DFT results

- Magnéli phase tetravanadium heptoxide: rev-vdW-DF2 theoretical electronic band gap 0.0 eV; vs measured: band gap = 0.15 eV
- BaLa5In6 (P2/m): r²SCAN average Ba Bader charge 1.04 e, average La Bader charge 1.18 e, average In Bader charge -1.16 e
- KPN₂ (I4̄2d, #122): r²SCAN Vzz(K) 1.15 ×10²¹ V/m², EFG asymmetry (K) 0.00, magnitude of the K quadrupole coupling constant 1.68 MHz, K NQR frequency ν_NQR (highest line) 0.839 MHz, Vzz(P) 0.191 ×10²¹ V/m², EFG asymmetry (P) 0.00
- Ti₃IBr₇ (P1, #1): r2SCAN+U+rVV10 shifted to the HSE06 gap refractive index at 589 nm at 28° to the c axis 1.92, refractive index at 589 nm for light polarized at 56° to b 2.13, principal refractive index at 589 nm (14° from a) 2.19
- BiRu₂O₅ (Pnn2, #34): r2SCAN+rVV10 theoretical smallest valence-to-conduction band separation at the same k-point 0.26 eV
- rhombohedral LaAlO₃(101̄4) with a cubic TmNiSb(110) overlayer: r2SCAN+rVV10 with HSE06 band edges (remark: 4f levels left out) VBO (TmNiSb − LaAlO₃) 4.35 eV, CBO (TmNiSb − LaAlO₃) -0.513 eV
- Bi2Nb3S6 (P63/mcm), (10-11) surface, ending in S (out of BiS2) over Nb, half a plane of S, BiS (out of BiS2) and Nb: r²SCAN specific surface energy 1.1 J m-2
- Ta₃Nb₄V (P4/mmm, #123): r²SCAN avg. Bader vol. (Ta) 18.8 Å³, avg. Bader vol. (Nb) 17.6 Å³, avg. Bader vol. (V) 14.0 Å³
- YPtCuAl₂ (I4mm, #107): r²SCAN avg. Bader vol. (Y) 15.6 Å³, avg. Bader vol. (Pt) 32.6 Å³, avg. Bader vol. (Cu) 23.4 Å³, avg. Bader vol. (Al) 8.6 Å³
- bismuth chromite (BiCrO₃) (R3c, #161): r2SCAN+U ΔE_hull 18 meV atom⁻¹, mass density 8.58 g/cm^3, heat of formation with spin-orbit effects included -1.760 eV per atom; vs measured: BiCrO3 (perovskite, C2/c): density = 8.715 g/cm³ (from unit-cell volume)
- TiSnO₃ (I4/m, #87), V_O, site 8h at 0.05 0.76 0, in the growth that favours it most: r2SCAN+rVV10 with HSE06 band edges (remark: further charges may be stable; By its imaginary polar vibration the perfect crystal would distort at 0 K, and these numbers are for the undistorted form) formation energy at the VBM for charge state +2 -1.26 eV, formation energy at the VBM for charge state +1 0.34 eV, formation energy at the VBM for charge state 0 2.15 eV
- BiMgAuTe₃ (P2₁/m, #11): r2SCAN+rVV10 elastic stiffness constant C44 6.7 GPa, elastic stiffness constant C55 8.9 GPa, elastic stiffness constant C15 5.0 GPa
- Ba₂Zn₂B₆O₁₃ (P1̄, #2): r²SCAN valence-band hole effective mass at an angle of 2° to a 3.7 m0, hole effective mass at 8° from the normal to the ac plane 7.0 m0, effective mass of holes at 4° to the ab-plane normal 32 m0
- lead diselenide (PbSe₂) (P6₃mc, #186): HSE06+D3 mass density 8.13 g/cm^3, energy relative to competing phases 340 meV atom⁻¹
- indium antimonide (InSb): r2SCAN+rVV10 ΔE_hull 0.0 meV atom⁻¹, cohesive energy (E_coh) 2.92 eV per atom, mass density 5.67 g/cm^3, heat of formation with spin-orbit effects included -0.204 eV per atom; vs measured: cohesive energy = 2.78 eV per atom (enthalpy of atomisation), density = 5.76 g/cm³ (solid at its melting point), formation enthalpy = -29.3 kJ/mol (zincblende, 298 K)
- YBiGeO₅ (Pbca, #61): r²SCAN Vzz(Y) -3.77 ×10²¹ V/m², EFG asymmetry (Y) 0.52, Vzz(Bi) -51.9 ×10²¹ V/m², EFG asymmetry (Bi) 0.13, magnitude of the Bi quadrupole coupling constant 530 MHz, Bi NQR frequency ν_NQR (highest line) 88.2 MHz
- Na₃GdBr₃Cl₃ (R3, #146): r2SCAN+rVV10 onset of opposite-spin states below the top of the valence band 0.05 eV, absolute difference between majority- and minority-spin CBM energies 1.19 eV
- C₁₂H₁₄Cl₄N₂Pt (P1̄, #2): r2SCAN+rVV10 valence-band hole effective mass at an angle of 16° to a 16 m0
- SrCuO₂ (Cmcm, #63), -1% uniaxial strain along [010]: r²SCAN electronic density of states near the Fermi level (within about 0.2 eV) 0.360 states/eV per atom, DOS spin polarization near EF -68.46 %, largest atomic spin magnetic moment 0.566 Bohr magnetons, elastic strain energy 0.495 meV atom⁻¹, stress along the uniaxial loading direction (positive for tension) -1.276 GPa
- Sr₂PdAu₃Ga₄ (P4̄m2, #115): r²SCAN reflectivity at 450 nm 61 %, reflectivity at 550 nm 70 %, reflectivity at 633 nm 70 %, reflectivity at 650 nm 70 %
- Cr₉Li₂Si₁₆ (C2, #5), middle pair: r²SCAN theoretical energy separation between the highest filled and lowest empty states 0.000 eV
- SrAuZn₂Al (I4mm, #107): r²SCAN ρλ product along the least favorable axis 15.6 ×10⁻¹⁶ Ω m²
- (211)-oriented ordered Sr₀.₅Ca₀.₅AuAs surface (Pnnm, #58): r2SCAN+rVV10 surface ionization potential 3.6 eV
- CuMn₇(PO₄)₁₂ (P1, #1): HSE06 maximum absolute local magnetic moment on Mn (atomic-sphere integration) 2.63 Bohr magnetons, maximum absolute local magnetic moment on Cu (atomic-sphere integration) 1.02 Bohr magnetons, maximum absolute local magnetic moment on O (atomic-sphere integration) 0.24 Bohr magnetons
- NiIn₂SnO₆ (R3, #146): r2SCAN+U ΔHf -1.8 eV per atom
- Pr(HPO₃)(H₂PO₂)·2H₂O (P2₁2₁2₁, #19): r2SCAN+rVV10 average electron effective mass 1.90 m0
- Ga₄TiO₈ (C2/m, #12): r²SCAN average phonon frequency of the Ga atoms 244 1/cm, average phonon frequency of the Ti atoms 298 1/cm, average phonon frequency of the O atoms 480 1/cm
- silver aluminum telluride (AgAlTe₂) (Pmn2₁, #31): r2SCAN+rVV10 shifted to the HSE06 gap theoretical absorption onset relative to the band gap 0.25 eV, direct absorption edge (α = 10 μm⁻¹) 2.11 eV, direct optical absorption coefficient α at λ = 589 nm 9.9 per μm, maximum theoretical PV efficiency for a 0.5-micrometer-thick absorber (direct absorption only) 16.5 %
- HfRuRhIn (P4̄3m, #215), +1.5% biaxial strain in the (111) plane: HSE06 theoretical electronic band gap 0.0 eV
- chalcopyrite MgSnAs₂, Snᵢ: r2SCAN+rVV10 with HSE06 band edges (remark: further charges may be stable) ZPL energy for hole capture by the +1 charge state 0.85 eV, lattice relaxation energy for hole capture by the +1 charge state 0.21 eV, free-to-bound emission peak (radiative hole capture, initial q = +1) 0.64 eV, PL band width W(300 K) for hole capture by the +1 state 0.25 eV
- Sr2Ag2Sn3 (C2/m): r²SCAN partial DOS of Sr 4d states at EF per eV and Sr atom 0.50, partial DOS of Ag 4d states at EF per eV and Ag atom 0.064, partial DOS of Sn 5s states at EF per eV and Sn atom 0.067, partial DOS of Sn 5p states at EF per eV and Sn atom 0.54
- disilicon dinitride oxide (Si₂ON₂) (Cmc2₁, #36): GGA-PBEsol single-crystal elastic constant C33 306 GPa, single-crystal elastic constant C44 131 GPa, single-crystal elastic constant C66 72.8 GPa